MnGaAl (P4₂/mmc) / hybrid DFT (HSE06) (remark: doubtful) / unit cell volume: 107.2 Å³ / number of atoms in the cell: 6 / volume per atom: 17.87 Å³
InAl3SbAs3 (P3m1) / PET-OMat-S (machine-learned potential) / conventional cell volume: 213.1 Å³ / number of formula units Z: 1 / volume per atom: 26.63 Å³
GaS (R-3m) / vdW-DF-C09 / cell volume (hexagonal axes): 259.0 Å³ / number of formula units Z: 6
CdHgZn₂Te₄ (Pm) / WC / unit cell volume: 246.4 Å³ / number of formula units Z: 1 / volume per atom: 30.80 Å³
α-HgI2 (P42/nmc) / HSE06+D3 / volume of the unit cell (Z = 2): 231.4 Å³
SrIrNiP₂ (I-4m2) / DFT-PBEsol / volume of the conventional unit cell: 173.2 Å³ / number of atoms in the cell: 10 / volume per atom: 17.32 Å³
Li3Sb (Fm-3m) / DFT (r2SCAN) / cell volume V (16 atoms): 279.4 Å³ / volume per atom: 17.46 Å³
HfSi₂N₄ (Cc) / DFT-PBE / cell volume V: 305.5 Å³ / number of formula units Z: 4
ordered Zr₀.₅Ti₀.₅Si (P2₁/m) / DFT-PBE / volume of the conventional unit cell: 131.4 Å³ / number of atoms in the cell: 8 / volume per atom: 16.43 Å³
CdAl₂Se₂Te₂ (C2) / DFT-PBEsol / volume of the conventional unit cell: 399.8 Å³ / number of atoms in the cell: 14
Rb₂NbCl₆ (I4/mmm) / DFT (r2SCAN) / volume of the unit cell: 519.3 Å³ / number of atoms in the cell: 18
NbGeO₄ (I-4) / r2SCAN+D3(BJ)-ATM / unit cell volume (12 atoms): 250.0 Å³ / volume per atom: 20.84 Å³
Gd2ScO2 (I4/mmm) / PET-OMat-S (machine-learned potential) / unit-cell volume (Z = 2): 244.7 Å³
GeSc₂S₄ (R3m) / r2SCAN+rVV10 / cell volume (hexagonal axes, 21 atoms): 458.5 Å³
SrNi₂Ga₂ (Fddd) / DFT (r2SCAN) / unit-cell volume: 746.0 Å³ / number of atoms in the cell: 40 / volume per atom: 18.65 Å³
Ir₂CuGa (Fm-3m) / DFT-PBEsol / unit cell volume: 211.1 Å³ / number of formula units Z: 4 / volume per atom: 13.20 Å³